Simulation summary

β-yttrium trialuminide (R3̄m)
functional: DFT-r2SCAN
ħω_p: 4.14 eV
r.m.s. Fermi speed: 6.41 ×10⁵ m/s
ρ·λ: 19.4 ×10⁻¹⁶ Ω m²
minimum plasma energy ħω_p: 4.05 eV
ωp,max: 4.32 eV
resistivity–mean free path product along the best axis: 18.6 ×10⁻¹⁶ Ω m²

triclinic Ag₁₃Al₂ (P1̄)
functional: DFT-r2SCAN
ħω_p: 6.86 eV
r.m.s. Fermi speed: 10.8 ×10⁵ m/s
ρ·λ: 11.8 ×10⁻¹⁶ Ω m²
minimum plasma energy ħω_p: 6.61 eV
ωp,max: 7.23 eV
resistivity–mean free path product along the best axis: 10.6 ×10⁻¹⁶ Ω m²

U2Mo (Fmmm)
functional: DFT-r2SCAN
ħω_p: 4.05 eV
r.m.s. Fermi speed: 2.79 ×10⁵ m/s
ρ·λ: 9.52 ×10⁻¹⁶ Ω m²
minimum plasma energy ħω_p: 2.99 eV
ωp,max: 4.75 eV
resistivity–mean free path product along the best axis: 7.20 ×10⁻¹⁶ Ω m²

tetragonal Y₂Ni₄ZnGe₃ (P4̄m2)
functional: DFT-r2SCAN
ħω_p: 4.28 eV
r.m.s. Fermi speed: 4.47 ×10⁵ m/s
ρ·λ: 12.5 ×10⁻¹⁶ Ω m²
minimum plasma energy ħω_p: 3.35 eV
ωp,max: 4.67 eV
resistivity–mean free path product along the best axis: 10.3 ×10⁻¹⁶ Ω m²

tetragonal BaLaGa (P4/nmm)
functional: r2SCAN+rVV10
ħω_p: 3.24 eV
r.m.s. Fermi speed: 4.27 ×10⁵ m/s
ρ·λ: 20.8 ×10⁻¹⁶ Ω m²
minimum plasma energy ħω_p: 0.89 eV
ωp,max: 3.92 eV
resistivity–mean free path product along the best axis: 14.3 ×10⁻¹⁶ Ω m²

orthorhombic Ag₄Se₂F (Cmcm)
functional: DFT-r2SCAN
ħω_p: 3.03 eV
r.m.s. Fermi speed: 5.57 ×10⁵ m/s
ρ·λ: 32.6 ×10⁻¹⁶ Ω m²
minimum plasma energy ħω_p: 0.62 eV
ωp,max: 5.01 eV
resistivity–mean free path product along the best axis: 12.2 ×10⁻¹⁶ Ω m²

hexagonal Nb₂V₃Pt (P6₃/mmc)
functional: DFT-r2SCAN
ħω_p: 3.15 eV
r.m.s. Fermi speed: 2.43 ×10⁵ m/s
ρ·λ: 13.6 ×10⁻¹⁶ Ω m²
minimum plasma energy ħω_p: 2.82 eV
ωp,max: 3.71 eV
resistivity–mean free path product along the best axis: 10.2 ×10⁻¹⁶ Ω m²

tetragonal Y₂ZrSi₂ (P4/mbm)
functional: DFT-r2SCAN
ħω_p: 1.68 eV
r.m.s. Fermi speed: 2.34 ×10⁵ m/s
ρ·λ: 44.5 ×10⁻¹⁶ Ω m²
minimum plasma energy ħω_p: 1.61 eV
ωp,max: 1.82 eV
resistivity–mean free path product along the best axis: 41.8 ×10⁻¹⁶ Ω m²